1. CNiSc (P4₂/mmc, no. 131): r²SCAN calculated energy gap 0.00 eV
2. O₇P₂W (Pa3̄, no. 205): r2SCAN+U largest on-site spin moment (sphere-integrated) 0.96 μB, average spin splitting in the highest 1 eV of occupied states 0.003 eV, mean spin splitting ⟨ΔEs⟩ of the empty bands (lowest 1 eV) 0.007 eV, altermagnetic stabilisation energy, min E_other − min EAM -0.4 meV per magnetic atom
3. AgAlBiCaY₄ (Fmmm, no. 69), neutral vacancy on the Bi sublattice (V(Bi)), bismuth-rich environment: GGA-PBEsol E_form 3.72 eV
4. Al₁₂La₄Ni (Im3̄m, no. 229): r²SCAN wavelength of the dip in R(λ) 530 nm, R_min at the reflectivity dip 59 %
5. CdMgSe₂Te₄Zn₄ (C222, no. 21), under +2.4% shear between [100] and [010]: r²SCAN lowest q = 0 optical phonon frequency ν_opt (minus sign if imaginary) 43.10 1/cm, ⟨ε∞⟩ 6.889, long-wavelength index of refraction (isotropic average) 2.625
6. LaRhSi (P2₁3, no. 198): r²SCAN 1D u_rms(La) at 0 K 0.040 Å, 1D u_rms(Rh) at 0 K 0.041 Å, 1D u_rms(Si) at 0 K 0.052 Å
7. Cr₃Mo₂W (Cmmm, no. 65): r²SCAN DOS(EF) (with SOC) 0.46 per eV per atom
8. AuTl₂ (I4/mcm, no. 140): r²SCAN σ_abs/V for a small spherical nanoparticle in water at λ = 400–700 nm 14 μm²/μm³, σ_abs/V for a small spherical nanoparticle in water at λ = 700–1350 nm 3.3 μm²/μm³